DFT results

hexagonal Zn₃Mg in P6₃/mmc by r2SCAN+SOC -> cell volume per atom 15.6 A^3/atom
rhombohedral MnB₂GeO₆ in R3̄, ferromagnetic configuration by mTASK -> calculated electronic band gap 4.60 eV
Cs2Pd3USe6 in Fmmm by r2SCAN+rVV10 -> VBM offset between the two spin channels 0.51 eV, fully spin-polarised energy range at the bottom of the conduction band 0.39 eV
triclinic CdCoP₂O₇ in P1 by r2SCAN+U -> E_hull 1 meV atom⁻¹, mass per unit volume 4.53 g/cc
tetragonal WRe₂N₃ in P4/mmm by DFT-r2SCAN -> ΔH_f -0.21 eV per atom
Mg4RhPdSi2 in P-6m2 by DFT-r2SCAN -> density of states at the Fermi level 0.17 per eV per atom
orthorhombic Y₂Ge₃ in Fmmm by DFT-r2SCAN -> intermediate-to-maximum principal plasma frequency ratio 0.78, flat-surface solar absorptance 50 %, daylight transmittance at a film thickness of 10 nm 24 %, −ε_1/ε_2 at 633 nm 0.00, R(633 nm) 49 %, polarization-dependent reflectance difference (633 nm) 6 points
Sr2PdAuAl4 in Amm2 by DFT-r2SCAN (remark: metallic, and in good metals electrons carry most of the heat) -> bulk-to-shear modulus ratio 1.60, longitudinal elastic wave velocity (v_l) 4.43 km s⁻¹, speed of sound (transverse waves) 2.59 km s⁻¹, average sound speed v_avg 2.87 km s⁻¹, T_D 302 K, κ_L,min 0.67 W/mK
orthorhombic Li₂C₂ (lithium carbide) in Immm by diffusion Monte Carlo on cohesion (with LDA's fixed nodes) -> DMC cohesive energy 4.73 eV per atom
CuGaSnSe4 in I-4, at 600 K by r2SCAN+rVV10 -> phonon frequency below which 50% of the heat is carried for a grain size of 100 nm 40 cm⁻¹, phonon frequency below which 90% of the heat is carried for a grain size of 100 nm 68 cm⁻¹
Sn2Ge2Se3Te in Pm by rVV10 -> CBM effective mass 0.30 mₑ
triclinic SrCoRhO₆ in P1 by r2SCAN+U -> second-order elastic constant C45 0.0 GPa, second-order elastic constant C46 -17.1 GPa, second-order elastic constant C56 -0.1 GPa